First-principles data

Within r²SCAN, Cr₃Fe₉O₁₆ in Pmm2 (remark: another spin order may be lower) is found to have a net magnetic moment of 0.73 μB per formula unit. Within rMS-RPBEl, Co₂PdNi₄ in I4mm (remark: another spin order may be lower) is found to have a net moment per formula unit of 6.70 μB. Nb₅B₈Cl₂ in Immm was studied in r2SCAN+rVV10, where its total magnetic moment equals 0.00 μB per formula unit. Within r²SCAN, Mn₃V₂WO₉ in P6₃cm (remark: the magnetic order is undecided) is found to have a total magnetic moment of 0.00 μB per formula unit. B-Ta₂O₅ was studied in HSE06, where its total magnetic moment equals 0.00 μB/formula unit. MoVS4 in R3m was studied in r2SCAN+D3(BJ) (remark: another spin order may be lower), where its magnetic moment equals 0.94 μB per formula unit. Hf3PdC in Cmcm was studied in r²SCAN, where its net moment equals 0.00 μB/formula unit. Within r²SCAN, Sm₂Zr₂O₅S₂ in I4/mmm (remark: 4f moments left out) is found to have a magnetic moment of 0.00 μB/formula unit.